Simulation summary

According to r²SCAN, rhombohedral Ba2RhPtGa6 [R-3m, No. 166] has a C11 of 134 GPa, a C12 of 54.1 GPa, a C13 of 48.1 GPa, a C33 of 137 GPa, a C44 of 48.4 GPa and a C14 of -19.7 GPa.
At the r2SCAN+rVV10 level, monoclinic SrAl2Cl8 [P2/c, No. 13] shows a C44 of 9.2 GPa, a C55 of 5.2 GPa, a C66 of 2.4 GPa, a C15 of 1.6 GPa, a C25 of 1.1 GPa and a C35 of -1.9 GPa.
According to r²SCAN, ErPdTl [P-62m] has a C11 of 147 GPa, a C12 of 83.2 GPa, a C13 of 77.1 GPa, a C33 of 111 GPa and a C44 of 36.3 GPa.
According to r²SCAN, monoclinic Pb4TiO6 [Cc, No. 9] has a C44 of 13.9 GPa, a C55 of 19.9 GPa, a C66 of 10.3 GPa, a C15 of -4.9 GPa, a C25 of -1.4 GPa and a C35 of -1.8 GPa.
According to r²SCAN, orthorhombic MgPd2Si [Cmcm, No. 63] has a C11 of 122 GPa, a C12 of 101 GPa, a C13 of 100 GPa, a C22 of 166 GPa, a C23 of 84.7 GPa and a C33 of 273 GPa.
According to r²SCAN, trigonal HfNb3Cr8 [P3m1, No. 156] has a C11 of 340 GPa, a C12 of 180 GPa, a C13 of 151 GPa, a C33 of 290 GPa, a C44 of 40.1 GPa and a C14 of -0.2 GPa.
According to r2SCAN+rVV10, CsCuZrSe3 [Cmcm] has a C44 of 19.5 GPa, a C55 of 27.9 GPa and a C66 of 20.7 GPa.
At the r2SCAN+U level, CaW2O6 [P1] shows a C24 of 0.4 GPa, a C25 of 0.1 GPa, a C26 of 7.0 GPa, a C34 of 3.0 GPa, a C35 of -3.5 GPa and a C36 of 3.1 GPa.
At the r²SCAN level, monoclinic Fe2Ga9 [P21/c, No. 14] shows a C46 of 2.9 GPa.
According to r²SCAN, Zr4CN [Imma] has a C44 of 98.0 GPa, a C55 of 102 GPa and a C66 of 21.2 GPa.
According to r²SCAN, tetragonal Sc3TiNi4 [P4/mmm, No. 123] has a C11 of 193 GPa, a C12 of 100 GPa, a C13 of 88.0 GPa, a C33 of 205 GPa, a C44 of 49.1 GPa and a C66 of 53.1 GPa.
At the r²SCAN level, orthorhombic PbB5O7F3 [Cmc21, No. 36] shows a C44 of 9.5 GPa, a C55 of 89.7 GPa and a C66 of 8.3 GPa.
At the r2SCAN+U level, triclinic CaFeF6 [P-1, No. 2] shows a C44 of 39.7 GPa, a C55 of 25.5 GPa, a C66 of 20.1 GPa, a C14 of -15.4 GPa, a C15 of -17.1 GPa and a C16 of 7.8 GPa.
According to r²SCAN, orthorhombic RhZn6 [Cmmm, No. 65] has a C44 of 54.4 GPa, a C55 of 65.2 GPa and a C66 of 79.9 GPa.
At the r²SCAN level, Am [P63/mmc] shows a C11 of 43.4 GPa, a C12 of 20.3 GPa, a C13 of 7.0 GPa, a C33 of 49.0 GPa and a C44 of 12.6 GPa.
At the r²SCAN level, monoclinic Mn2Pd2Au3 [C2/m, No. 12] shows a C11 of 205 GPa, a C12 of 133 GPa, a C13 of 106 GPa, a C22 of 181 GPa, a C23 of 120 GPa and a C33 of 200 GPa.
At the r²SCAN level, orthorhombic MoN [Pnma, No. 62] shows a C11 of 745 GPa, a C12 of 215 GPa, a C13 of 260 GPa, a C22 of 626 GPa, a C23 of 173 GPa and a C33 of 527 GPa.
According to r²SCAN, BaNb3O7N [Cm] has a C46 of -2.0 GPa.
According to r²SCAN, orthorhombic KVO2(SO4) [P212121, No. 19] has a C44 of 19.9 GPa, a C55 of 18.7 GPa and a C66 of 14.4 GPa.
At the r²SCAN level, SmMgPd [P-62m] shows a C11 of 93.2 GPa, a C12 of 58.1 GPa, a C13 of 63.1 GPa, a C33 of 93.6 GPa and a C44 of 28.4 GPa.
At the r²SCAN level, orthorhombic FeNiRhIr [Pmm2, No. 25] shows a C44 of 172 GPa, a C55 of 106 GPa and a C66 of 176 GPa.
According to r2SCAN+rVV10, monoclinic La4GeAsTe2 [P2/m, No. 10] has a C44 of 51.2 GPa, a C55 of 51.1 GPa, a C66 of 38.1 GPa, a C15 of -20.9 GPa, a C25 of 20.5 GPa and a C35 of -0.2 GPa.
At the r²SCAN level, monoclinic Ti6CP2 [C2/m, No. 12] shows a C11 of 246 GPa, a C12 of 111 GPa, a C13 of 101 GPa, a C22 of 285 GPa, a C23 of 115 GPa and a C33 of 304 GPa.
According to r²SCAN, Sc2Zr3Ru2 [C2/m] has a C44 of 47.6 GPa, a C55 of 35.3 GPa, a C66 of 49.4 GPa, a C15 of -8.3 GPa, a C25 of 3.3 GPa and a C35 of 4.3 GPa.